Computed values

Crystal	Space group	Theory	Formation energy per atom [eV/atom]	measured
zinc-blende beryllium polonide	F-43m	r²SCAN	-0.13	-
rock-salt lead selenide	Fm-3m	PBE	-0.56	formation enthalpy -102.9 kJ/mol, or -0.5332 eV/atom (298 K)
Ti$_3$InH	P6$_3$/mmc	PBEsol	-0.30	-
BaCdSbH	P4/nmm	r2SCAN+rVV10	-0.73	-